DFT results

Formula; measured; Theory; Result
Fm-3m Na2S(111) on F-43m InP(111)A, fit 3; -; r²SCAN+rVV10 with HSE06 band edges; "valence-band offset (Na2S minus InP) -2.12 eV; conduction-band offset (Na2S minus InP) 0.0873 eV"
F-43m GaP (100)/F-43m AlP (100) heterojunction, fit 2; the interface of AlP with GaP (zincblende): valence band offset = 0.55 eV (GaP's edge is the higher); r²SCAN+rVV10 with dielectric-dependent hybrid r²SCAN band edges; valence-band offset (GaP minus AlP) 0.71 eV
P-4m2 CdZnTe2 (112) [zincblende (110)]/Pmmm KAuO2 (010) heterojunction; -; r²SCAN+rVV10 with HSE06 band edges; "valence-band offset (CdZnTe2 minus KAuO2) -0.393 eV; conduction-band offset (CdZnTe2 minus KAuO2) -1.76 eV"
P42/mnm MgF2 (110)/R-3m CdCl2 (0001) heterojunction; -; r²SCAN+rVV10 with HSE06 band edges; "valence-band offset (MgF2 minus CdCl2) -2.82 eV; conduction-band offset (MgF2 minus CdCl2) 1.94 eV"
Pm-3m PbTiO3 (100)/Fm-3m SrO (100) heterojunction; -; r²SCAN+rVV10 with HSE06 band edges; "valence-band offset (PbTiO3 minus SrO) 0.18 eV; conduction-band offset (PbTiO3 minus SrO) -1.89 eV"
F-43m YPtSb(110) on Fd-3m Ge(110); -; r²SCAN+rVV10 with HSE06 band edges; "valence-band offset (YPtSb minus Ge) 0.153 eV; conduction-band offset (YPtSb minus Ge) 0.125 eV"
Fm-3m SrO (100)/P-3m1 Hf2N2S (0001) heterojunction, fit 2; -; r²SCAN+rVV10 with HSE06 band edges; "valence-band offset (SrO minus Hf2N2S) -2.18 eV; conduction-band offset (SrO minus Hf2N2S) 0.841 eV"
P42/nmc HfO2 (001)/Pnma Ca2Sn (001) heterojunction; -; r²SCAN+rVV10 with HSE06 band edges; "valence-band offset (HfO2 minus Ca2Sn) -5.74 eV; conduction-band offset (HfO2 minus Ca2Sn) 0.19 eV"